Q: What does r2SCAN+rVV10 shifted to the HSE06 gap give for K3 La1 Nd2 Te6 (space group C2/m) (remark: 4f levels left out)?
A: The calculated absorption onset relative to the band gap is 0.69 eV, the E_onset (direct absorption, α = 10/μm) is 2.81 eV, the optical absorption coefficient for vertical transitions at a wavelength of 589 nm is 0.00 per μm and the η_max of an ideal 0.5 μm thick solar cell (direct transitions only) is 6.6 %.

Task: estimate the r²SCAN result for P1 Rh2 (space group Fm3̄m).
Answer: average on-site harmonic force constant for rhodium 233 N/m and average on-site harmonic force constant for phosphorus 194 N/m

Task: estimate the r²SCAN result for Co3 Ga2 Tb1 (space group P6/mmm).
Answer: total magnetic moment without the 4f contribution 0.00 μB per formula unit

Q: What does PET-MAD-S 1.6 (machine-learned potential) give for Po1 Zr1 (space group P6₃/mmc)?
A: The heat of formation is -0.3 eV per atom.

Q: What does r²SCAN give for Au1 Pr1 Sn1 (space group P6₃mc)?
A: The worst-axis ρ_0λ is 161 ×10⁻¹⁶ Ω m².

Q: What does GGA-PBEsol give for Hf1 Mg2 O4 (space group C2/m)?
A: The frequency of the lowest Γ-point optical mode (negative values denote imaginary frequencies) is 141.3 cm⁻¹, the average lattice thermal conductivity at room temperature is 13.43 W m⁻¹ K⁻¹ and the orientation-averaged phonon thermal conductivity at room temperature for isotopically pure material is 13.53 W m⁻¹ K⁻¹.

Q: What does r2SCAN+U give for Co1 Li3 Na1 O6 Te1 (space group C2)?
A: The Co spin moment magnitude (with SOC) is 2.60 μB.

Q: What does r2SCAN+rVV10 give for C₅H₆N₆S₄ (space group P1̄)?
A: The rigidity modulus is 7.3 GPa, the tensile modulus is 18.9 GPa, the Poisson's ratio is 0.30, the mass density is 1.88 g/cc, the bulk modulus (K) is 14.4 GPa and the A^U is 3.2.